Computed values

linear response in r2SCAN run on CsLaNi4P4 (space group P4/nmm) finished: electron-phonon coupling constant λ (r2SCAN) = 0.67